First-principles data

[rSCAN] BaMnSi (space group P4/nmm, No. 129) (remark: other calculations of this phase find no net moment): magnetic moment per formula unit = 3.68 μB
[r²SCAN+rVV10] CaPdF4 (space group I4/mcm, No. 140): magnetic moment per formula unit = 0.00 μB